At the r²SCAN level, the (110) Cu₂GaBSe₄ surface (I-4, no. 82) (terminated by CuBSe₂ over Se, from the bulk band edges) shows a surface electron affinity of 3.89 eV. At the MACE-MPA-0 (machine-learned potential) level, K2HgSnS4 (C2) shows a bulk modulus of 19 GPa.